Simulation summary

VAu4 (I4/mmm); r2SCAN-L; cell volume per atom: 17.1 Å3/atom
CoRh5Al4 (P4/mmm); DFT-r2SCAN; C11: 353 GPa; C12: 139 GPa; C13: 152 GPa; C33: 330 GPa; C44: 125 GPa; C66: 123 GPa
Au3Zn (P4/mmm); vdW-DF-cx; lowest q = 0 optical phonon frequency ν_opt (minus sign if imaginary): 65.27 cm^-1
Ba2GeAsN (P21/m); r2SCAN+rVV10; me* (DOS): 0.70 mₑ; conduction-band effective DOS at 300 K: 1.5e+19 cm⁻³; spacing of the two lowest CBs: 0.59 eV; effective mass of holes: 0.99 mₑ; hole DOS effective mass: 2.1 mₑ; 300 K effective density of valence-band states NV: 7.5e+19 cm⁻³
Al2SiTe (I-42d), tellurium vacancy (V_Te), optimal growth conditions for forming the defect; r2SCAN+rVV10 with HSE06 band edges; formation energy (charge +2, Fermi level at VBM): 1.90 eV; formation energy (charge +1, Fermi level at VBM): 2.49 eV; formation energy (charge 0, Fermi level at VBM): 3.09 eV
CuAu-I-type Ga2SbAs, Ga 2p3/2 core level; DFT-HSE06; binding energy relative to the valence band maximum: 1113.94 eV
V5WN6 (P-62m); vdW-DF-cx (remark: doubtful: it includes the strain energy of another functional's geometry); E_form: -1.50 eV atom⁻¹
La4Zn4InSn3 (Pm); DFT-HSE06; computed band-gap energy: 0.00 eV
CrTiGeO6 (P42nm); r2SCAN+U shifted to the HSE06 gap; computed offset of the absorption onset above the band gap: 0.21 eV; photon energy at which the direct absorption coefficient reaches 10 μm⁻¹: 2.18 eV; optical absorption coefficient for vertical transitions at a wavelength of 589 nm: 1.0 per μm; ideal solar conversion efficiency of a 0.5 micron thick PV cell without phonon-assisted absorption: 18.4 %
Rb3ZnH5 (I4/mcm); DFT-r2SCAN; density ρ: 3.05 g cm⁻³; energy above the convex hull of competing phases: 0 meV atom⁻¹; E_coh: 2.02 eV atom⁻¹
CsNa3P4O12·4H2O (Imm2); DFT-r2SCAN; average Cs vibrational frequency ωav: 50 cm^-1; average Na vibrational frequency ωav: 192 cm^-1; average H vibrational frequency ωav: 1697 cm^-1; average P vibrational frequency ωav: 630 cm^-1; average O vibrational frequency ωav: 472 cm^-1
LaPdIn5 (P4/mmm); DFT-r2SCAN; ρλ along the worst axis: 18.6 ×10⁻¹⁶ Ω m²
HfRh3 on 4H-SiC(0001); r2SCAN with HSE06 band edges (remark: this method failed its lab check); electron Schottky barrier: 1.41 eV; hole Schottky barrier: 1.73 eV
C6H9Br2IN2 (P-1); DFT-HSE06; computed direct gap Eg^dir: 3.10 eV; computed electronic band gap Eg with SOC included: 2.89 eV; computed SOC-corrected minimum direct gap: 2.96 eV
Ba3GeO5 (P-43m); DFT-r2SCAN; Pugh's ratio B/G: 3.07; speed of sound (longitudinal): 4.51 km s⁻¹; transverse speed of sound: 2.15 km s⁻¹; mean sound velocity vm: 2.42 km s⁻¹; θD: 269 K; κph,min: 0.68 W/mK
LiV2Se4 (C2/m); DFT-r2SCAN; spontaneous magnetization: 0.25 T; spin polarization P at the Fermi energy: 90 %
Lu3Pd2Ga9 (Immm); DFT-r2SCAN; imaginary part of the interband dielectric function at 0.5 eV: 63; imaginary part of the interband dielectric function at 0.75 eV: 44; imaginary part of the interband dielectric function at 1 eV: 34; imaginary part of the interband dielectric function at 1.25 eV: 34; imaginary part of the interband dielectric function at 1.5 eV: 35; imaginary part of the interband dielectric function at 2 eV: 35
Rb2InNpBr6 (P21/c); DFT-HSE06; computed direct gap Eg^dir: 3.42 eV
ZrIn3 (I4/mmm), (001)-oriented surface, outermost layer In, subsurface Zr and, on the other side, outermost layer 2 In, subsurface In; DFT-r2SCAN; average surface energy of the two slab faces: 0.91 J m⁻²; mean direction-averaged surface stress (tensile positive): 0.6 N/m
Li2NiO2 (Immm); r2SCAN+U; C44: 24.0 GPa; C55: 97.3 GPa; C66: 38.9 GPa
NbSe2 (P63mc); DFT-HSE06; computed band-gap energy: 0.00 eV; vs measured: NbSe2 (trigonal prismatic polymorph): band gap 0 eV (a metal, no gap)
BaSrSn3 (Cmcm); DFT-r2SCAN; avg. Im ε_inter for λ from 800 to 2500 nm: 19
Y2Ir4ZnSn3 (P-4m2); DFT-r2SCAN; principal component of the electric field gradient at the yttrium site: 3.50 ×10²¹ V/m²; Y quadrupolar asymmetry parameter ηQ: 0.00; principal component of the electric field gradient at the zinc site: -1.27 ×10²¹ V/m²; Zn quadrupolar asymmetry parameter ηQ: 0.00; Zn quadrupolar coupling magnitude: 3.76 MHz; frequency of the uppermost Zn NQR line: 1.13 MHz
Na2HoErS4 (P2/m); DFT-r2SCAN (remark: 4f levels left out); energy above the convex hull: 0.0 meV atom⁻¹; density ρ: 4.73 g cm⁻³